Calculated properties

DFT (r2SCAN) run on Mg4Pt2InGe (P-6m2) finished: volume-specific absorption cross-section σ_abs/V of a small sphere in H₂O (400–700 nm) = 17 μm²/μm³, volume-specific absorption cross-section σ_abs/V of a small sphere in H₂O (700–1350 nm) = 4.1 μm²/μm³
DFT (r2SCAN) run on NdNi4B (P6/mmm) finished: volume-specific absorption cross-section σ_abs/V of a small sphere in H₂O (400–700 nm) = 15 μm²/μm³, volume-specific absorption cross-section σ_abs/V of a small sphere in H₂O (700–1350 nm) = 4.3 μm²/μm³